{"formula": "lead zirconate", "sg": "P4mm", "xc": "rev-vdW-DF2", "unit cell volume [Å³]": 73.31, "number of atoms in the cell": 5}
{"formula": "MgLuZn", "sg": "P-62m", "xc": "HISS", "remark": "doubtful: it relaxed to a cell whose proportions differ from the given one's by over 8%", "unit cell volume (9 atoms) [Å³]": 197.5}
{"formula": "InGa₂AlAs₄", "sg": "Pm", "xc": "PET-OMat-S (machine-learned potential)", "unit-cell volume [Å³]": 201.3, "number of formula units Z": 1}
{"formula": "Rb₃AuI₂", "sg": "I4/mmm", "xc": "HSE06", "unit-cell volume [Å³]": 598.9, "number of atoms in the cell": 12}